First-principles data

* VPtGa (space group P2_1/m): r2SCAN meta-GGA energy above the convex hull 59 meV/atom, crystal binding energy relative to isolated atoms 4.97 eV/atom, electronic density of states at the Fermi level N(EF) 0.44 per eV per atom, Sommerfeld parameter γ from the bare DOS at EF 3.12 mJ/(mol K²), mass per unit volume 11.97 g/cm³, formation energy with SOC -0.555 eV/atom
* Na3Li3In2F12 (space group Ia-3d): r2SCAN meta-GGA isochoric heat capacity CV at T = 50 K 86 J/(mol K), isochoric heat capacity CV at T = 100 K 214 J/(mol K), isochoric heat capacity CV at T = 200 K 358 J/(mol K), isochoric heat capacity CV at T = 298 K 420 J/(mol K), isochoric heat capacity CV at T = 600 K 476 J/(mol K), isochoric heat capacity CV at T = 1000 K 490 J/(mol K)
* Co5Rh2Ni (space group Cm): PBEsol+DMFT γel 97.36 mJ/(mol K²)
* Mg4In3Ga2 (space group C2/m): r2SCAN meta-GGA energy above the convex hull 41 meV/atom, crystal binding energy relative to isolated atoms 2.30 eV/atom, electronic density of states at the Fermi level N(EF) 0.30 per eV per atom, Sommerfeld parameter γ from the bare DOS at EF 6.39 mJ/(mol K²), mass per unit volume 4.90 g/cm³